First-principles data

- NaNi2S2 (I4/mmm): r2SCAN+rVV10 unit-cell volume 160.0 Å³, number of formula units Z 2
- LiTlF4 (Cmmm): r2SCAN volume of the unit cell (Z = 2) 155.3 Å³
- Mo2In2C (P63/mmc): BEEF-vdW volume of the unit cell 170.8 Å³, number of formula units Z 2
- Cu3VO3Te (R3m): LDA+U cell volume (hexagonal axes, Z = 3) 386.8 Å³
- Ca2W2N5 (C2/m): r2SCAN unit-cell volume 263.6 Å³, number of atoms in the cell 18
- CoCdZn4O6 (R3): WC volume of the conventional unit cell (hexagonal axes, 36 atoms) 441.4 Å³
- Hf2IrB2 (P4/mbm): r2SCAN volume of the unit cell 128.4 Å³, number of formula units Z 2
- Pt5In (P-62m): optB86b-vdW unit-cell volume 96.57 Å³, number of atoms in the cell 6